{"compound": "Fe2GeO4", "space_group": "Fd-3m", "method": "revPBE+D3", "remark": "D3 may have made this false", "formation energy [eV per atom]": -1.2}
{"compound": "In2Ti3S6", "space_group": "P-1", "method": "r2SCAN", "net spin moment [μB per atom]": 0.0}